Compound	Symmetry	Theory	Result
tetragonal SnZrTe	I4/mmm	r²SCAN	resistivity times mean free path along worst axis 47.6 ×10⁻¹⁶ Ω m²
tetragonal InMgY2	P4/mmm	r²SCAN	resistivity times mean free path along worst axis 18.1 ×10⁻¹⁶ Ω m²
triclinic Al2Ga2Mg7	P-1	r²SCAN	resistivity times mean free path along worst axis 17.1 ×10⁻¹⁶ Ω m²
hexagonal SrB3F12	P63/m	r²SCAN	resistivity times mean free path along worst axis 456 ×10⁻¹⁶ Ω m²; spin polarisation of current -100 %